Computed values

crystal; symmetry; theory; conventional cell volume (12 atoms) [Å³]; volume per atom [Å³]
cubic Mg2Si (magnesium silicide); Fm-3m; LDA; 245.3; 20.44